Calculated properties

We ran r2SCAN on LiPbP3O9 [P-1] and found that its energy above the convex hull is 1 meV per atom, its cohesive energy is 5.15 eV/atom, its crystal density is 4.21 g/cm^3 and its heat of formation with spin-orbit effects included is -2.256 eV/atom. We ran r2SCAN+rVV10 on Li4TbHo3Te8 [R-3m] (remark: 4f levels left out) and found that its energy above the convex hull is 0.0 meV per atom, its crystal density is 6.28 g/cm^3 and its heat of formation with spin-orbit effects included is -1.507 eV/atom. When Li3BiMnO6 [C2] is calculated with r2SCAN+U, the energy above the convex hull is 66 meV per atom, the crystal density is 5.35 g/cm^3 and the heat of formation with spin-orbit effects included is -1.742 eV/atom. When Al7S10 [R32] is calculated with r2SCAN, the energy above the convex hull is 10 meV per atom, the cohesive energy is 4.43 eV/atom and the crystal density is 2.19 g/cm^3.